{"compound": "calcium bismuth gallium oxide Ca2BiGaO6", "space_group": "P21/c", "system": "Ga_Bi", "method": "r2SCAN with HSE06 band edges", "zero phonon line (hole capture at charge 0) [eV]": 1.44, "relaxation energy (hole capture at charge 0) [eV]": 0.80, "classical barrier to nonradiative capture (hole capture at charge 0) [eV]": 0.13, "emission peak if radiative (hole capture at charge 0) [eV]": 0.64}